When CrVO4-type VInO4 is calculated with r2SCAN, the stabilization energy due to electron self-trapping is 0.49 eV and the electron polaron level below the CBM is 1.40 eV.